Mg2MnNbN4 in P2/m was studied in hybrid DFT (HSE06), where its calculated band-gap energy equals 0.0 eV.